Ga<sub>3</sub>NPAs (No. 156); PET-OMat-S (machine-learned potential); unit cell volume (Z = 1) 111.7 Å³
IrPtAgAl (P4mm); DFT (PBE); unit cell volume 61.89 Å³; number of atoms in the cell 4
MgVO<sub>2</sub> (No. 166); r²SCAN+U+rVV10; volume of the conventional unit cell (hexagonal axes, Z = 3) 115.0 Å³; volume per atom 9.580 Å³
TiCu<sub>2</sub>Ga (No. 194); SevenNet-l3i5 (machine-learned potential); conventional cell volume (8 atoms) 113.4 Å³; volume per atom 14.17 Å³
NaPt<sub>3</sub>B (No. 221); r²SCAN+rVV10; unit cell volume (Z = 1) 72.75 Å³
LaY4ScO9 (Cm); SevenNet-0 (machine-learned potential); unit cell volume (Z = 2) 423.2 Å³
Ga<sub>4</sub>Al<sub>2</sub>Sn (No. 2); DFT (r2SCAN); unit cell volume (Z = 1) 132.1 Å³
Ti<sub>2</sub>PtAl<sub>3</sub> (No. 65); DFT-LDA; cell volume V (Z = 2) 177.8 Å³; volume per atom 14.81 Å³
Mg<sub>10</sub>MnBi<sub>6</sub>Te<sub>2</sub> (No. 156); r²SCAN+rVV10; volume of the unit cell (19 atoms) 563.2 Å³; volume per atom 29.64 Å³
IrNi (No. 166); MACE-MPA-0 (machine-learned potential); cell volume V (hexagonal axes, Z = 3) 77.51 Å³
Ca<sub>2</sub>Al<sub>7</sub>GaO<sub>14</sub> (No. 1); MACE-MPA-0+D3(BJ) (machine-learned potential); volume of the conventional unit cell 304.7 Å³; number of formula units Z 1
Pb4SSeTe2 (I4/mmm); hybrid DFT (HSE06); volume of the unit cell 1006 Å³; number of atoms in the cell 32
Ge3Si5 (Cm); GFN1-xTB (tight binding); unit cell volume 364.9 Å³; number of formula units Z 2
VPS<sub>4</sub> (No. 12); r²SCAN+rVV10; unit cell volume (Z = 4) 493.4 Å³
Zr4TaN4 (I4/m); r²SCAN+SOC; volume of the unit cell 232.9 Å³; number of formula units Z 2; volume per atom 12.94 Å³
SrPdO3 (P63mc); r²SCAN+D3(BJ); cell volume 136.9 Å³; number of formula units Z 2
pentacopper silicide (No. 155); SOGGA; volume of the conventional unit cell (hexagonal axes) 203.7 Å³; number of atoms in the cell 18
ThNiSi (No. 109); r²SCAN+rVV10; cell volume 230.8 Å³; number of formula units Z 4
Pb<sub>2</sub>SnTiO<sub>6</sub> (No. 99); DFT (PBEsol); unit cell volume 131.6 Å³; number of atoms in the cell 10
SiSn (No. 156); BLYP; unit cell volume 178.4 Å³; number of formula units Z 3; volume per atom 29.73 Å³
calcite-type aluminum orthoborate; PET-OMAD-S (machine-learned potential); volume of the unit cell (hexagonal axes) 238.2 Å³; number of atoms in the cell 30
CoAgTe<sub>4</sub> (No. 10); r²SCAN+rVV10; conventional cell volume 150.3 Å³; number of formula units Z 1
triiron tetraselenide (No. 12); DFT (PBEsol); unit-cell volume 215.8 Å³; number of atoms in the cell 14; volume per atom 15.41 Å³
As<sub>2</sub>Sb<sub>2</sub>Se<sub>3</sub>Te<sub>3</sub> (No. 8); PBE+D3(BJ); unit-cell volume (20 atoms) 532.2 Å³
BaCuNiP<sub>2</sub> (No. 119); MACE-MPA-0 (machine-learned potential); unit cell volume 192.5 Å³; number of atoms in the cell 10; volume per atom 19.25 Å³
Ba<sub>2</sub>Ag<sub>3</sub>Zn (No. 69); DFT (r2SCAN); volume of the unit cell (48 atoms) 1412 Å³
NiAu<sub>2</sub>Zn (No. 99); r²SCAN+rVV10; unit cell volume (4 atoms) 58.08 Å³
Cs<sub>4</sub>CuCl<sub>5</sub> (No. 6); DFT (r2SCAN); unit cell volume 703.4 Å³; number of atoms in the cell 20; volume per atom 35.17 Å³
Sc<sub>2</sub>GaAl<sub>2</sub>N<sub>5</sub> (No. 119); PET-OMAD-S+D3(BJ) (machine-learned potential); volume of the conventional unit cell 236.9 Å³; number of atoms in the cell 20; volume per atom 11.85 Å³
LaSc<sub>3</sub> (No. 65); DFT (r2SCAN); unit cell volume (8 atoms) 217.4 Å³
zinc-blende SnGe; MACE-MPA-0 (machine-learned potential); volume of the conventional unit cell 227.8 Å³; number of formula units Z 4
Sc<sub>5</sub>Fe<sub>4</sub>Ga (No. 123); vdW-DF2; cell volume V 169.2 Å³; number of formula units Z 1